Simulation summary

r2SCAN with independent particles and HSE06's gap, where absorption reaches 1 per μm run on RbPbIO6 [P312] (remark: by direct transitions alone, 0.85 eV above the indirect gap) finished: photon energy at α = 1 × 10⁴ cm⁻¹ = 4.04 eV
r²SCAN run on YFe₆Zn₆ [Immm] finished: free-carrier plasma frequency = 2.12 eV, RMS Fermi velocity = 1.98 ×10⁵ m/s, ρλ = 23.6 ×10⁻¹⁶ Ω m², ħω_p,min = 1.52 eV, highest plasma frequency ωp in any direction = 2.51 eV, resistivity scaling figure of merit ρλ for the best axis = 16.8 ×10⁻¹⁶ Ω m²
r²SCAN run on KNa₄Cl₅ [R3̄m] finished: per-atom electron population of the occupied K(3p) states = 6.0, barycentre of the filled part of the K 3p band referenced to the valence band edge Ev = -11.13 eV, per-atom electron population of the occupied Cl(3p) states = 5.8, barycentre of the filled part of the Cl 3p band referenced to the valence band edge Ev = -0.74 eV
HSE run on HfZrO₄ [Pc], yttrium atom occupying a hafnium lattice site complexed with interstitial hydrogen (Y_Hf–Hᵢ), an ordered alloy finished: association energy (isolated defects minus complex) for Y_Hf⁰ + Hᵢ⁺ -> (Y_Hf–Hᵢ)⁺ = 0.07 eV, association energy (isolated defects minus complex) for Y_Hf⁻ + Hᵢ⁺ -> (Y_Hf–Hᵢ)⁰ = 0.24 eV, association energy (isolated defects minus complex) for Y_Hf⁻ + Hᵢ⁻ -> (Y_Hf–Hᵢ)²⁻ = 0.22 eV
r2SCAN with HSE06 band edges run on Ag25Bi3O18 [P-3] finished: n-type doping limit below the CBM = -0.14 eV
r²SCAN run on YCoIn₄Ga [P4/mmm] finished: mean imaginary dielectric constant ε₂ due to interband transitions at wavelengths of 800 to 2500 nm = 33
r²SCAN run on Sc₂NiSi [P2₁/m] finished: Ni–Si nearest-neighbor distance = 2.43 Å, Sc–Ni nearest-neighbor distance = 2.69 Å
r2SCAN+rVV10 run on KBaAg₂Te₄ [I4mm] finished: polarization contrast in reflectance at 633 nm = 33 points, a* minus b* in the CIE L*a*b* colour space = 31.2
r²SCAN run on crystalline Pt₃W/amorphous Al₂O₃ gate stack, interfacial oxygen 2 nm⁻² (remark: a learned potential made the glass) finished: workfunction of the detached gate metal = 5.816 eV, work of adhesion Wad for rigid separation = 2.265 J/m2
r²SCAN run on NbMoB [Cmcm] finished: per-atom electron population of the occupied Nb(4d) states = 4.1, centroid of the occupied Nb 4d PDOS (EF = 0) = -3.10 eV, per-atom electron population of the occupied Mo(4d) states = 5.1, centroid of the occupied Mo 4d PDOS (EF = 0) = -2.60 eV, per-atom electron population of the occupied B(2p) states = 2.5, centroid of the occupied B 2p PDOS (EF = 0) = -4.39 eV
r2SCAN+rVV10 run on Au₂P₂S₆ [C2/m] finished: elastic shear modulus = 14.2 GPa, modulus of elasticity = 36.4 GPa, Poisson ratio = 0.28, crystal density = 4.97 g/cc, inverse volume compressibility = 22.4 GPa, universal anisotropy index A^U = 3.4
r2SCAN+rVV10 run on La5PdBi2 [Pnma] finished: per-atom electron population of the occupied Bi(6s) states = 1.6, centroid of the occupied Bi 6s PDOS (EF = 0) = -10.97 eV, per-atom electron population of the occupied Bi(6p) states = 3.6, centroid of the occupied Bi 6p PDOS (EF = 0) = -2.56 eV